Computed values

Crystal	Space group	Theory	Remark	Result
NbPtGa	F$\bar{4}$3m	DFT-r2SCAN	-	formation energy relative to the convex hull 0.0 meV atom⁻¹; cohesive energy E$_{c}$ 5.71 eV per atom; crystallographic density D$_{x}$ 10.85 g/cm^3; E$_{form}$ (SOC) -0.728 eV per atom
LiBiPd$_{2}$O$_{4}$	P4/nmm	DFT-r2SCAN	-	formation energy relative to the convex hull 0.0 meV atom⁻¹; cohesive energy E$_{c}$ 4.08 eV per atom; crystallographic density D$_{x}$ 7.86 g/cm^3; E$_{form}$ (SOC) -1.104 eV per atom
LiSrCoF$_{6}$	P2$_{1}$/c	r2SCAN+U	-	formation energy relative to the convex hull 0.0 meV atom⁻¹; crystallographic density D$_{x}$ 3.80 g/cm^3
Li4ZnTeO6	C2	DFT-r2SCAN	-	formation energy relative to the convex hull 0.0 meV atom⁻¹; cohesive energy E$_{c}$ 4.13 eV per atom; crystallographic density D$_{x}$ 4.72 g/cm^3; E$_{form}$ (SOC) -1.865 eV per atom
Tl2Pb2USe6	C2/m	r2SCAN+rVV10	-	formation energy relative to the convex hull 60 meV atom⁻¹; cohesive energy E$_{c}$ 3.79 eV per atom; crystallographic density D$_{x}$ 7.32 g/cm^3; E$_{form}$ (SOC) -0.734 eV per atom
C$_{6}$H$_{5}$ClN$_{4}$	P2$_{1}$/c	r2SCAN+rVV10	-	formation energy relative to the convex hull 314 meV atom⁻¹; cohesive energy E$_{c}$ 4.89 eV per atom; crystallographic density D$_{x}$ 1.69 g/cm^3
CsWBr$_{6}$	C2/c	r2SCAN+U+rVV10	-	formation energy relative to the convex hull 3 meV atom⁻¹; crystallographic density D$_{x}$ 5.13 g/cm^3
Li$_{4}$ZrS$_{4}$	C2/m	DFT-r2SCAN	-	formation energy relative to the convex hull 39 meV atom⁻¹; cohesive energy E$_{c}$ 4.27 eV per atom; crystallographic density D$_{x}$ 2.37 g/cm^3
K$_{3}$In$_{3}$SnS$_{8}$	R$\bar{3}$m	r2SCAN+rVV10	-	formation energy relative to the convex hull 6 meV atom⁻¹; cohesive energy E$_{c}$ 3.63 eV per atom; crystallographic density D$_{x}$ 3.73 g/cm^3; E$_{form}$ (SOC) -1.040 eV per atom
Mg$_{3}$ZnO$_{4}$	Cm	DFT-r2SCAN	-	formation energy relative to the convex hull 82 meV atom⁻¹; cohesive energy E$_{c}$ 4.80 eV per atom; crystallographic density D$_{x}$ 3.56 g/cm^3
AgRhF$_{6}$	P$\bar{1}$	DFT-r2SCAN	-	formation energy relative to the convex hull 0.0 meV atom⁻¹; cohesive energy E$_{c}$ 3.29 eV per atom; crystallographic density D$_{x}$ 5.01 g/cm^3
TlCuTiF6	P-31c	DFT-r2SCAN	-	formation energy relative to the convex hull 101 meV atom⁻¹; cohesive energy E$_{c}$ 4.50 eV per atom; crystallographic density D$_{x}$ 4.65 g/cm^3; E$_{form}$ (SOC) -2.704 eV per atom
RbMg$_{2}$Cd$_{2}$As$_{3}$	R$\bar{3}$m	r2SCAN+rVV10	-	formation energy relative to the convex hull 0.0 meV atom⁻¹; cohesive energy E$_{c}$ 2.62 eV per atom; crystallographic density D$_{x}$ 4.65 g/cm^3
C13H15ClMoO3	P-1	r2SCAN+rVV10	-	formation energy relative to the convex hull 171 meV atom⁻¹; cohesive energy E$_{c}$ 4.87 eV per atom; crystallographic density D$_{x}$ 1.72 g/cm^3
Nd2W2O9	P21/c	DFT-r2SCAN	4f levels left out	formation energy relative to the convex hull 0.0 meV atom⁻¹; crystallographic density D$_{x}$ 7.94 g/cm^3; E$_{form}$ (SOC) -2.970 eV per atom
C$_{4}$H$_{4}$N$_{6}$O$_{4}$	P2$_{1}$/c	r2SCAN+rVV10	-	formation energy relative to the convex hull 463 meV atom⁻¹; cohesive energy E$_{c}$ 4.64 eV per atom; crystallographic density D$_{x}$ 1.93 g/cm^3
C$_{18}$H$_{12}$N$_{6}$NiS$_{4}$	P$\bar{1}$	r2SCAN+rVV10	-	formation energy relative to the convex hull 286 meV atom⁻¹; cohesive energy E$_{c}$ 5.10 eV per atom; crystallographic density D$_{x}$ 1.66 g/cm^3
Rb$_{2}$RuTe$_{3}$O$_{12}$	R$\bar{3}$m	DFT-r2SCAN	-	formation energy relative to the convex hull 0.0 meV atom⁻¹; cohesive energy E$_{c}$ 4.03 eV per atom; crystallographic density D$_{x}$ 5.41 g/cm^3; E$_{form}$ (SOC) -1.313 eV per atom
Rb$_{4}$LiPu$_{3}$O$_{12}$	Fmm2	DFT-r2SCAN	-	formation energy relative to the convex hull 0.0 meV atom⁻¹; cohesive energy E$_{c}$ 4.89 eV per atom; crystallographic density D$_{x}$ 6.63 g/cm^3; E$_{form}$ (SOC) -2.544 eV per atom
CuScOSe	P4/nmm	DFT-r2SCAN	-	formation energy relative to the convex hull 61 meV atom⁻¹; cohesive energy E$_{c}$ 5.34 eV per atom; crystallographic density D$_{x}$ 5.73 g/cm^3
C$_{17}$H$_{13}$NO$_{2}$	P2$_{1}$	r2SCAN+rVV10	-	formation energy relative to the convex hull 200 meV atom⁻¹; cohesive energy E$_{c}$ 5.31 eV per atom; crystallographic density D$_{x}$ 1.51 g/cm^3
K$_{2}$GaNpCl$_{6}$	R3	r2SCAN+U	-	formation energy relative to the convex hull 104 meV atom⁻¹; crystallographic density D$_{x}$ 3.00 g/cm^3
PbNpBO6	C2	DFT-r2SCAN	-	formation energy relative to the convex hull 126 meV atom⁻¹; cohesive energy E$_{c}$ 5.65 eV per atom; crystallographic density D$_{x}$ 7.55 g/cm^3; E$_{form}$ (SOC) -2.261 eV per atom
MgB$_{2}$H$_{6}$	P1	DFT-r2SCAN	-	formation energy relative to the convex hull 44 meV atom⁻¹; cohesive energy E$_{c}$ 3.33 eV per atom; crystallographic density D$_{x}$ 0.67 g/cm^3
Pd(AsF$_{6}$)$_{2}$	P$\bar{1}$	r2SCAN+rVV10	-	formation energy relative to the convex hull 46 meV atom⁻¹; cohesive energy E$_{c}$ 3.50 eV per atom; crystallographic density D$_{x}$ 4.21 g/cm^3
Pm$_{6}$IO$_{12}$	R$\bar{3}$	DFT-r2SCAN	-	formation energy relative to the convex hull 0.0 meV atom⁻¹; crystallographic density D$_{x}$ 6.85 g/cm^3; E$_{form}$ (SOC) -3.024 eV per atom
RbAu(SeO$_{4}$)$_{2}$	P$\bar{1}$	DFT-r2SCAN	-	formation energy relative to the convex hull 13 meV atom⁻¹; cohesive energy E$_{c}$ 3.44 eV per atom; crystallographic density D$_{x}$ 4.86 g/cm^3; E$_{form}$ (SOC) -0.783 eV per atom
FrNpSe2	P63/mmc	r2SCAN+rVV10	-	formation energy relative to the convex hull 0.0 meV atom⁻¹; crystallographic density D$_{x}$ 7.39 g/cm^3; E$_{form}$ (SOC) -1.712 eV per atom
C18H9N5	P-1	r2SCAN+rVV10	-	formation energy relative to the convex hull 274 meV atom⁻¹; cohesive energy E$_{c}$ 5.61 eV per atom; crystallographic density D$_{x}$ 1.51 g/cm^3
C$_{5}$H$_{6}$CoO$_{4}$	P2/c	r2SCAN+rVV10	-	formation energy relative to the convex hull 121 meV atom⁻¹; cohesive energy E$_{c}$ 4.94 eV per atom; crystallographic density D$_{x}$ 2.15 g/cm^3
Ag8TiS6	Pmn21	DFT-r2SCAN	-	formation energy relative to the convex hull 0.0 meV atom⁻¹; cohesive energy E$_{c}$ 3.43 eV per atom; crystallographic density D$_{x}$ 6.01 g/cm^3
MnIn$_{5}$I$_{7}$	Cm	r2SCAN+U+rVV10	-	formation energy relative to the convex hull 108 meV atom⁻¹; crystallographic density D$_{x}$ 4.62 g/cm^3; E$_{form}$ (SOC) -0.473 eV per atom